Computed values

SnCd2K2Te4 (space group C2/m) by r2SCAN meta-GGA => average distance from the K site to its 14 nearest neighbors 4.031 angstrom